Compound; Symmetry; System; Functional; Remark; Result
Sr2MgP2; Cmc21, #36; electrons as charge carriers; HSE06 + spin-orbit coupling; -; "Seebeck coefficient at 300 K (doping 1e+18 per cm³) -400 μV/K; Seebeck coefficient at 300 K (doping 1e+19 per cm³) -209 μV/K; Seebeck coefficient at 300 K (doping 1e+20 per cm³) -67 μV/K; Seebeck coefficient at 300 K (doping 1e+21 per cm³) -32 μV/K"
ordered Cd0.875Zn0.125Te; F-43m, #216; mobile holes (h⁺); r²SCAN + spin-orbit coupling; The undoped crystal's own electrons and holes change the coefficient by 10 μV/K or more up to 10¹⁸ per cm³ at 900 K, and the second set's often at heavier doping and lower temperature too. Those values hang on the gap, and on giving electrons and holes the same relaxation time. r2SCAN usually makes a gap too narrow. HSE06 gives these bands a gap of 1.32 eV; "Seebeck coefficient at 300 K (doping 1e+18 per cm³) 474 μV/K; Seebeck coefficient at 300 K (doping 1e+19 per cm³) 279 μV/K; Seebeck coefficient at 300 K (doping 1e+20 per cm³) 111 μV/K; Seebeck coefficient at 300 K (doping 1e+21 per cm³) 29 μV/K"
YAl7N8; Cm, #8; mobile holes (h⁺); HSE06 + spin-orbit coupling; The holes are so heavy that they may hop rather than move in bands, which the calculation assumes; "Seebeck coefficient at 300 K (doping 1e+18 per cm³) 724 μV/K; Seebeck coefficient at 300 K (doping 1e+19 per cm³) 526 μV/K; Seebeck coefficient at 300 K (doping 1e+20 per cm³) 329 μV/K; Seebeck coefficient at 300 K (doping 1e+21 per cm³) 143 μV/K"
InAlSe2; I4/mcm; electrons; r²SCAN + spin-orbit coupling; The undoped crystal's own electrons and holes change the coefficient by 10 μV/K or more up to 10²⁰ per cm³ at 300 K, up to 10²⁰ at 600 K and up to 10²⁰ at 900 K, and the second set's often at heavier doping and lower temperature too. Those values, of which some even have their sign reversed, hang on the overlap, and on giving electrons and holes the same relaxation time. r2SCAN can close a real gap. HSE06 gives these bands no gap; "Seebeck coefficient at 300 K (doping 1e+18 per cm³) -1 μV/K; Seebeck coefficient at 300 K (doping 1e+19 per cm³) -1 μV/K; Seebeck coefficient at 300 K (doping 1e+20 per cm³) -5 μV/K; Seebeck coefficient at 300 K (doping 1e+21 per cm³) -7 μV/K"
ordered ZnTe0.8Se0.2; P3m1, #156; electrons as charge carriers; r²SCAN + spin-orbit coupling; The undoped crystal's own electrons and holes change the coefficient by 10 μV/K or more up to 10¹⁸ per cm³ at 900 K, and the second set's often at heavier doping and lower temperature too. Those values hang on the gap, and on giving electrons and holes the same relaxation time. r2SCAN usually makes a gap too narrow. HSE06 gives these bands a gap of 1.22 eV; "Seebeck coefficient at 300 K (doping 1e+18 per cm³) -285 μV/K; Seebeck coefficient at 300 K (doping 1e+19 per cm³) -111 μV/K; Seebeck coefficient at 300 K (doping 1e+20 per cm³) -17 μV/K"
scandium tantalate; C2/c, #15; mobile holes (h⁺); HSE06 + spin-orbit coupling; -; "Seebeck coefficient at 300 K (doping 1e+18 per cm³) 689 μV/K; Seebeck coefficient at 300 K (doping 1e+19 per cm³) 491 μV/K; Seebeck coefficient at 300 K (doping 1e+20 per cm³) 294 μV/K; Seebeck coefficient at 300 K (doping 1e+21 per cm³) 112 μV/K"
PbBi6O4(PO4)4; P-1, #2; electrons as charge carriers; HSE06 + spin-orbit coupling; -; "Seebeck coefficient at 300 K (doping 1e+18 per cm³) -594 μV/K; Seebeck coefficient at 300 K (doping 1e+19 per cm³) -396 μV/K; Seebeck coefficient at 300 K (doping 1e+20 per cm³) -206 μV/K; Seebeck coefficient at 300 K (doping 1e+21 per cm³) -56 μV/K"
Ca6Si2O; Fm-3m; electrons; r²SCAN + spin-orbit coupling; The undoped crystal's own electrons and holes change the coefficient by 10 μV/K or more up to 10¹⁸ per cm³ at 600 K and up to 10¹⁹ at 900 K, and the second set's often at heavier doping and lower temperature too. Those values hang on the gap, and on giving electrons and holes the same relaxation time. r2SCAN usually makes a gap too narrow. HSE06 gives these bands a gap of 0.73 eV; "Seebeck coefficient at 300 K (doping 1e+18 per cm³) -363 μV/K; Seebeck coefficient at 300 K (doping 1e+19 per cm³) -178 μV/K; Seebeck coefficient at 300 K (doping 1e+20 per cm³) -55 μV/K; Seebeck coefficient at 300 K (doping 1e+21 per cm³) -23 μV/K"
Ba2GeO2S2; P21/m, #11; mobile holes (h⁺); HSE06 + spin-orbit coupling; -; "Seebeck coefficient at 300 K (doping 1e+18 per cm³) 626 μV/K; Seebeck coefficient at 300 K (doping 1e+19 per cm³) 428 μV/K; Seebeck coefficient at 300 K (doping 1e+20 per cm³) 231 μV/K; Seebeck coefficient at 300 K (doping 1e+21 per cm³) 51 μV/K"
silver cyanate; P21/m, #11; electrons as charge carriers; HSE06 + spin-orbit coupling; -; "Seebeck coefficient at 300 K (doping 1e+18 per cm³) -585 μV/K; Seebeck coefficient at 300 K (doping 1e+19 per cm³) -388 μV/K; Seebeck coefficient at 300 K (doping 1e+20 per cm³) -203 μV/K; Seebeck coefficient at 300 K (doping 1e+21 per cm³) -79 μV/K"
spinel zirconium(IV) nitride; -; mobile holes (h⁺); HSE06 + spin-orbit coupling; -; "Seebeck coefficient at 300 K (doping 1e+18 per cm³) 619 μV/K; Seebeck coefficient at 300 K (doping 1e+19 per cm³) 421 μV/K; Seebeck coefficient at 300 K (doping 1e+20 per cm³) 229 μV/K; Seebeck coefficient at 300 K (doping 1e+21 per cm³) 82 μV/K"
paraelectric LiNbO3; R-3c; electrons; HSE06 + spin-orbit coupling; -; "Seebeck coefficient at 300 K (doping 1e+18 per cm³) -622 μV/K; Seebeck coefficient at 300 K (doping 1e+19 per cm³) -424 μV/K; Seebeck coefficient at 300 K (doping 1e+20 per cm³) -235 μV/K; Seebeck coefficient at 300 K (doping 1e+21 per cm³) -85 μV/K"
Ca3PbH2; Cmcm; holes; r²SCAN + spin-orbit coupling; The undoped crystal's own electrons and holes change the coefficient by 10 μV/K or more up to 10¹⁸ per cm³ at 300 K, up to 10¹⁹ at 600 K and up to 10²⁰ at 900 K, and the second set's often at heavier doping and lower temperature too. Those values, of which some even have their sign reversed, hang on the gap, and on giving electrons and holes the same relaxation time. r2SCAN usually makes a gap too narrow. HSE06 gives these bands a gap of 0.26 eV; "Seebeck coefficient at 300 K (doping 1e+18 per cm³) 223 μV/K; Seebeck coefficient at 300 K (doping 1e+19 per cm³) 220 μV/K; Seebeck coefficient at 300 K (doping 1e+20 per cm³) 76 μV/K; Seebeck coefficient at 300 K (doping 1e+21 per cm³) 53 μV/K"
brannerite-type magnesium metavanadate; -; electrons as charge carriers; r²SCAN + spin-orbit coupling; -; "Seebeck coefficient at 300 K (doping 1e+18 per cm³) -777 μV/K; Seebeck coefficient at 300 K (doping 1e+19 per cm³) -579 μV/K; Seebeck coefficient at 300 K (doping 1e+20 per cm³) -381 μV/K; Seebeck coefficient at 300 K (doping 1e+21 per cm³) -189 μV/K"
CdSiN2; I-42d; holes; r²SCAN + spin-orbit coupling; -; "Seebeck coefficient at 300 K (doping 1e+18 per cm³) 626 μV/K; Seebeck coefficient at 300 K (doping 1e+19 per cm³) 429 μV/K; Seebeck coefficient at 300 K (doping 1e+20 per cm³) 240 μV/K; Seebeck coefficient at 300 K (doping 1e+21 per cm³) 109 μV/K"
C7H7LaN2O8; P-1, #2; mobile holes (h⁺); r²SCAN + spin-orbit coupling; The holes are so heavy that they may hop rather than move in bands, which the calculation assumes; "Seebeck coefficient at 300 K (doping 1e+18 per cm³) 716 μV/K; Seebeck coefficient at 300 K (doping 1e+19 per cm³) 517 μV/K; Seebeck coefficient at 300 K (doping 1e+20 per cm³) 318 μV/K; Seebeck coefficient at 300 K (doping 1e+21 per cm³) 112 μV/K"
Ba3(BO3)As; P63/mmc, #194; electrons as charge carriers; HSE06 + spin-orbit coupling; -; "Seebeck coefficient at 300 K (doping 1e+18 per cm³) -574 μV/K; Seebeck coefficient at 300 K (doping 1e+19 per cm³) -377 μV/K; Seebeck coefficient at 300 K (doping 1e+20 per cm³) -189 μV/K; Seebeck coefficient at 300 K (doping 1e+21 per cm³) -79 μV/K"
YAs3O9; Cc; electrons; r²SCAN + spin-orbit coupling; -; "Seebeck coefficient at 300 K (doping 1e+18 per cm³) -434 μV/K; Seebeck coefficient at 300 K (doping 1e+19 per cm³) -241 μV/K; Seebeck coefficient at 300 K (doping 1e+20 per cm³) -84 μV/K"
ordered Ga0.25Al0.75N; Cm, #8; mobile holes (h⁺); HSE06 + spin-orbit coupling; -; "Seebeck coefficient at 300 K (doping 1e+18 per cm³) 556 μV/K; Seebeck coefficient at 300 K (doping 1e+19 per cm³) 360 μV/K; Seebeck coefficient at 300 K (doping 1e+20 per cm³) 184 μV/K; Seebeck coefficient at 300 K (doping 1e+21 per cm³) 93 μV/K"
cesium hexafluoroniobate; R-3, #148; electrons as charge carriers; HSE06 + spin-orbit coupling; The electrons are so heavy that they may hop rather than move in bands, which the calculation assumes; "Seebeck coefficient at 300 K (doping 1e+18 per cm³) -826 μV/K; Seebeck coefficient at 300 K (doping 1e+19 per cm³) -628 μV/K; Seebeck coefficient at 300 K (doping 1e+20 per cm³) -430 μV/K; Seebeck coefficient at 300 K (doping 1e+21 per cm³) -230 μV/K"
pentacalcium trialuminate; Cmc21, #36; electrons as charge carriers; r²SCAN + spin-orbit coupling; -; "Seebeck coefficient at 300 K (doping 1e+18 per cm³) -390 μV/K; Seebeck coefficient at 300 K (doping 1e+19 per cm³) -201 μV/K; Seebeck coefficient at 300 K (doping 1e+20 per cm³) -62 μV/K"
NbSe2Cl2; P-1, #2; electrons as charge carriers; r²SCAN + spin-orbit coupling; The undoped crystal's own electrons and holes change the coefficient by 10 μV/K or more up to 10¹⁸ per cm³ at 900 K, and the second set's often at heavier doping and lower temperature too. Those values hang on the gap, and on giving electrons and holes the same relaxation time. r2SCAN usually makes a gap too narrow. HSE06 gives these bands a gap of 1.87 eV; "Seebeck coefficient at 300 K (doping 1e+18 per cm³) -664 μV/K; Seebeck coefficient at 300 K (doping 1e+19 per cm³) -466 μV/K; Seebeck coefficient at 300 K (doping 1e+20 per cm³) -270 μV/K; Seebeck coefficient at 300 K (doping 1e+21 per cm³) -90 μV/K"
NaGeTaO5; C2/c, #15; mobile holes (h⁺); r²SCAN + spin-orbit coupling; The holes are so heavy that they may hop rather than move in bands, which the calculation assumes; "Seebeck coefficient at 300 K (doping 1e+18 per cm³) 757 μV/K; Seebeck coefficient at 300 K (doping 1e+19 per cm³) 559 μV/K; Seebeck coefficient at 300 K (doping 1e+20 per cm³) 361 μV/K; Seebeck coefficient at 300 K (doping 1e+21 per cm³) 168 μV/K"
C4H6FKN2O6S; P-1, #2; electrons as charge carriers; HSE06 + spin-orbit coupling; The electrons are so heavy that they may hop rather than move in bands, which the calculation assumes; "Seebeck coefficient at 300 K (doping 1e+18 per cm³) -732 μV/K; Seebeck coefficient at 300 K (doping 1e+19 per cm³) -533 μV/K; Seebeck coefficient at 300 K (doping 1e+20 per cm³) -334 μV/K; Seebeck coefficient at 300 K (doping 1e+21 per cm³) -127 μV/K"